Calculations on CaMnGe2O6 (space group C2/c) with r2SCAN+U yield a mean combined spin moment of each Mn atom and the polarization it induces of 5 μ_B.

With r2SCAN with hybrid band edges, we obtain for amorphous Hf0.7Y0.3O1.85 on 4H-SiC (remark: a learned potential made the glass; this method failed a lab check: barrier for electrons) an electron tunneling barrier of 0.724 eV.

With HSE06+D3(BJ), we obtain for an atomically thin sheet of monoclinic Mo2ReSe6 (space group Cm) (2 layers) a density of states within about 0.2 eV of the Fermi energy of 0.290 states/eV per atom.

Calculations on triclinic SrRhF6 (space group P-1) with DFT-r2SCAN yield a bulk modulus B of 52 GPa.

Calculations on fluorite-type stannic oxide (space group Fm-3m) with HSE06+BSE yield a n(589 nm) with excitonic effects of 2.358. In experiments on SnO2 (tetragonal, P42/mnm), the refractive index is 1.997 (293 K).

Calculations on interstitial Cu in B-Ta2O5 (space group C2/c) with r2SCAN with HSE06 band edges (remark: further charges may be stable) yield a zero-phonon line (ZPL) for hole capture at q = +1 of 2.39 eV, a lattice reorganization energy λ (h⁺ capture, initial q = +1) of 1.06 eV, an average phonon energy for hole capture in charge state +1 of 42 meV, a Huang–Rhys factor (lower bound) for hole capture in the +1 charge state of 25.5, a classical barrier for nonradiative hole capture in charge state +1 of 0.42 eV and a peak emission energy E_em for hole capture at charge +1 (if radiative) of 1.33 eV.

Calculations on monoclinic Cs2Gd6N2Te7 (space group C2/m) (at 600 K) with r2SCAN+rVV10 yield a lattice thermal conductivity κ_L in the a direction of 0.33 W/(m K), a b-direction phonon thermal conductivity k_ph of 0.95 W/(m K) and a phonon thermal conductivity parallel to c of 0.37 W/(m K).

With B3LYP, we obtain for a neutral Ag antisite on the Sr site (Ag(Sr)) in monoclinic Sr2AgAuO4 (space group C2/m) (24-atom cell) (remark: doubtful) a total spin magnetic moment of the cell of 1 μ_B.